DFT results

We ran r2SCAN+rVV10 shifted to the HSE06 gap on Ba₂InAsSe₅ [Cmc2₁] and found that its calculated excess of the optical onset over the energy gap is 0.53 eV, its photon energy at which the direct absorption coefficient reaches 10 μm⁻¹ is 2.54 eV, its direct optical absorption coefficient α at λ = 589 nm is 0.28 per μm and its theoretical maximum power conversion efficiency of a 0.5 μm thick solar cell from direct absorption is 13.6 %.
When Ag₃Cu₂PuO₆ [C2/m] is calculated with r2SCAN shifted to the HSE06 gap, the calculated excess of the optical onset over the energy gap is 0.02 eV, the photon energy at which the direct absorption coefficient reaches 10 μm⁻¹ is 2.89 eV, the direct optical absorption coefficient α at λ = 589 nm is 0.00 per μm and the theoretical maximum power conversion efficiency of a 0.5 μm thick solar cell from direct absorption is 15.7 %.
When HfV₃O₉ [Cc] is calculated with r2SCAN+U shifted to the HSE06 gap, the calculated excess of the optical onset over the energy gap is 0.26 eV, the photon energy at which the direct absorption coefficient reaches 10 μm⁻¹ is 2.35 eV, the direct optical absorption coefficient α at λ = 589 nm is 1.0 per μm and the theoretical maximum power conversion efficiency of a 0.5 μm thick solar cell from direct absorption is 18.0 %.
When Li2Tl3NpS6 [C2/m] is calculated with r2SCAN shifted to the HSE06 gap, the calculated excess of the optical onset over the energy gap is 0.19 eV, the photon energy at which the direct absorption coefficient reaches 10 μm⁻¹ is 2.28 eV, the direct optical absorption coefficient α at λ = 589 nm is 5.3 per μm and the theoretical maximum power conversion efficiency of a 0.5 μm thick solar cell from direct absorption is 23.6 %.
When Rb₂CaEuBi₂ [P4̄m2] is calculated with r2SCAN+rVV10 shifted to the HSE06 gap, the calculated excess of the optical onset over the energy gap is 0.21 eV, the photon energy at which the direct absorption coefficient reaches 10 μm⁻¹ is 3.08 eV, the direct optical absorption coefficient α at λ = 589 nm is 5.0 per μm and the theoretical maximum power conversion efficiency of a 0.5 μm thick solar cell from direct absorption is 26.5 %.
We ran r2SCAN+rVV10 shifted to the HSE06 gap on Ba₃AsP [Cmmm] and found that its calculated excess of the optical onset over the energy gap is 0.05 eV, its photon energy at which the direct absorption coefficient reaches 10 μm⁻¹ is 1.74 eV, its direct optical absorption coefficient α at λ = 589 nm is 15 per μm and its theoretical maximum power conversion efficiency of a 0.5 μm thick solar cell from direct absorption is 19.4 %.
We ran r2SCAN+rVV10 shifted to the HSE06 gap on CsBiSe₂ [R3̄m] and found that its calculated excess of the optical onset over the energy gap is 0.60 eV, its photon energy at which the direct absorption coefficient reaches 10 μm⁻¹ is 2.49 eV, its direct optical absorption coefficient α at λ = 589 nm is 0.19 per μm and its theoretical maximum power conversion efficiency of a 0.5 μm thick solar cell from direct absorption is 13.0 %.
When Sc₃PuS₆ [P2₁/m] is calculated with r2SCAN shifted to the HSE06 gap, the calculated excess of the optical onset over the energy gap is 0.00 eV, the photon energy at which the direct absorption coefficient reaches 10 μm⁻¹ is 2.87 eV, the direct optical absorption coefficient α at λ = 589 nm is 4.2 per μm and the theoretical maximum power conversion efficiency of a 0.5 μm thick solar cell from direct absorption is 32.1 %.